Simulation summary

Formula; Symmetry; Method; Result
HfTiSe4; C2; rVV10; "unit-cell volume 1162 Å³; number of atoms in the cell 48"
InGa2Te3; C2/m; r2SCAN+D3(BJ); "cell volume 773.6 Å³; number of atoms in the cell 24"
ordered Zn₀.₅Hg₀.₅Te; P4̄m2, tetragonal; GGA-PBEsol; "volume of the conventional unit cell 124.4 Å³; number of atoms in the cell 4; volume per atom 31.10 Å³"
rock-salt cesium chloride; Fm3̄m, cubic; MACE-MPA-0 (machine-learned potential); "unit cell volume 349.7 Å³; number of atoms in the cell 8"
FeCd₂OCl₅; P2/m, monoclinic; r2SCAN+U; "unit cell volume 493.2 Å³; number of formula units Z 2; volume per atom 27.40 Å³"
HRhTe₂; Pmn2₁, orthorhombic; r2SCAN+D3(BJ); unit cell volume (Z = 2) 176.1 Å³
K₂RbOCl; P4/mbm, tetragonal; MACE-MPA-0+D3(BJ) (machine-learned potential); volume of the conventional unit cell (10 atoms) 277.5 Å³
Ni-Cu compound Ni₂Cu₅; C2/m, monoclinic; GGA-PBEsol; "unit cell volume (14 atoms) 155.1 Å³; volume per atom 11.08 Å³"
NaCl-type thulium nitride; -; r2SCAN+rVV10; "unit cell volume (8 atoms) 109.0 Å³; volume per atom 13.62 Å³"
V₈C₂N; C2/m, monoclinic; r²SCAN; "volume of the conventional unit cell 249.5 Å³; number of formula units Z 2"
B1 strontium sulfide; -; DFT-LDA; "unit cell volume 205.7 Å³; number of atoms in the cell 8; volume per atom 25.71 Å³"
Fe-Al compound Fe₅Al₃; Im3̄m, cubic; r2SCAN+rVV10; "unit cell volume 197.8 Å³; number of formula units Z 2"
Pt3Cd3In2; Pmm2; MACE-MPA-0 (machine-learned potential); "conventional cell volume (8 atoms) 151.0 Å³; volume per atom 18.88 Å³"
calcium zinc nitride CaZn₂N₂; P3̄m1, trigonal; vdW-DF3-opt2; "unit cell volume (Z = 1) 61.25 Å³; volume per atom 12.25 Å³"
beryllium zinc telluride BeZnTe₂; P4̄m2, tetragonal; PET-OMAD-S (machine-learned potential); "cell volume 99.85 Å³; number of atoms in the cell 4"
bismuth aluminum oxide BiAlO₃; R3m, rhombohedral; r²SCAN; unit cell volume (hexagonal axes, 15 atoms) 167.7 Å³
B2 ZnTm; -; r2SCAN, at 300 K with vibrations; cell volume V (Z = 1) 42.90 Å³
Ti-Ru-Al compound TiRu₃Al₂; P4/mmm, tetragonal; SevenNet-l3i5 (machine-learned potential); cell volume (6 atoms) 84.32 Å³
Al-Co-Ni compound Al₂Co₅Ni; I4/mmm, tetragonal; EAM (force field); "cell volume 197.8 Å³; number of atoms in the cell 16"
SiO2; Fd-3m; CHGNet 0.3.0+D3(BJ) (machine-learned potential); volume of the conventional unit cell (24 atoms) 412.2 Å³
Yb-Pu-Ru compound YbPuRu₂; R3̄m, rhombohedral; r²SCAN; "unit cell volume (hexagonal axes, Z = 3) 233.0 Å³; volume per atom 19.42 Å³"
Mo₂Ti₄CN; P3̄m1, trigonal; r²SCAN; volume of the unit cell (Z = 1) 106.5 Å³
copper cobalt indium sulfide Cu₁₁CoIn₄S₁₆; P4̄m2, tetragonal; r2SCAN+rVV10; conventional cell volume (Z = 1) 605.4 Å³
bismuth iron selenide BiFeSe; P2₁/c, monoclinic; r²SCAN; "cell volume V 263.9 Å³; number of formula units Z 4"